DFT results

- HfZr4CN4 (space group Imm2), (010) surface, 4.6 Å film: PBEsol surface energy 1.7 J/m2
- AlNiNb (013) (space group Amm2): r²SCAN surface energy 2.5 J/m2
- ZnCd₂Se₃ (10-10) (space group P31m), 12.6 Å film: Stillinger-Weber (force field) surface energy 0.8 J/m2
- LuB4 (space group P4/mbm), (111) surface: r2SCAN+rVV10 surface energy 2.3 J/m2
- Ti₅Al₂N₃ (01-15) (space group R-3m): r²SCAN surface energy 2.0 J/m2
- PtPS₄ (101) (space group P-1), outermost layer S, subsurface S and 2 S: r2SCAN+rVV10 surface energy 0.1 J/m2
- NiNb₂Se₆ (0001) (space group P-3m1): r2SCAN+rVV10 surface energy 0.2 J/m2
- Hf₂Ba₃Se₇ (101) (space group I4/mmm): r²SCAN surface energy 0.4 J/m2
- SnO (21-30) (space group P31c): r2SCAN+rVV10 surface energy 0.5 J/m2
- InGaSbAs (space group P3m1), (11-20) surface: r2SCAN+rVV10 surface energy 0.4 J/m2
- Al₄Y₂Sr₆O₁₅ (001) (space group C2), outermost layer half a layer of Sr, subsurface O: r²SCAN surface energy 1.3 J/m2
- Al₈Sc₃Ge (113) (space group Pmmm): r²SCAN surface energy 1.1 J/m2
- spinel Co₃O₄ (111): r²SCAN (remark: may be polar) surface energy 2.0 J/m2
- TlHf₂C MAX phase (10-10), 14.3 Å film: PET-OMAD-S (machine-learned potential) surface energy 2.2 J/m2
- tetragonal TaYBa₂O₆ (110): r²SCAN surface energy 1.1 J/m2
- Mo₆Nb (0001) (space group R-3m), 6.4 Å film: PBEsol surface energy 3.6 J/m2
- BeCdSiS₄ (001) (space group I-4): r2SCAN+rVV10 surface energy 0.6 J/m2
- D019 Al₃Y (10-10) (space group P6₃/mmc), outermost layer Y, subsurface Al: r²SCAN surface energy 1.1 J/m2
- HfSi₂P₄ (0001) (space group R-3m): r²SCAN surface energy 0.0 J/m2
- Ga₂Ni₄La₂Ca (001) (space group C2/m), 8.0 Å film: LDA (remark: doubtful: it includes the strain energy of another functional's geometry) surface energy 1.2 J/m2
- Zr₃La₂CaSr₂O₁₂ (110) (space group P1): r²SCAN surface energy 1.2 J/m2
- Rh₂P (100) (space group Fm-3m), outermost layer half a layer of P, subsurface 2 Rh: r²SCAN surface energy 2.0 J/m2
- CaYCuS3 (space group Cmcm), (001) surface, ending in half a plane of CaCuS over S: r²SCAN surface energy 0.6 J/m2
- AgHo₂O₄ (111) (space group Cmce): r²SCAN surface energy 1.3 J/m2